[DFT (PBE)] cubic MnPtAgGe [F-43m] (remark: another spin order may be lower): net magnetic moment = 4.16 μB/formula unit
[HSE06 hybrid DFT] elpasolite K2LiScF6: net magnetic moment = 0.00 μB per formula unit
[r2SCAN+U+rVV10] trigonal MnBr2 [P-3m1]: magnetic moment per formula unit = 0.00 μB
[r2SCAN meta-GGA] trigonal Li3Ag2F4 [P3m1]: total magnetic moment = 0.00 μB/formula unit
[r2SCAN+rVV10] trigonal RbPd2Se3 [P-3m1]: net moment per formula unit = 0.00 μB
[r2SCAN+U] Mg2V3O8 [P63mc] (remark: the magnetic order is undecided): total magnetic moment = 3.00 μB per formula unit
[r2SCAN+rVV10] monoclinic CsEu2F7 [C2/m] (remark: the magnetic order is undecided): net moment per formula unit = 12.0 μB
[r2SCAN meta-GGA] MnPtPd2Ni4 [P4mm] (remark: another spin order may be lower): net moment per formula unit = 8.04 μB
[DFT (PBEsol)] orthorhombic Ce2Au2O2TeS [Imma] (remark: another spin order may be lower): total spin moment = 0.69 μB per formula unit
[HSEsol] SrCu15ZnGa8Al7Te32 [P1]: total magnetic moment per formula unit = 0.00 μB
[r2SCAN+U] monoclinic Ag2Ni2TeO6 [C2/m]: total spin moment per formula unit = 0.00 μB
[r2SCAN meta-GGA] Mn2Fe3CoNi4 [P4mm] (remark: another spin order may be lower): total spin moment = 19.56 μB/formula unit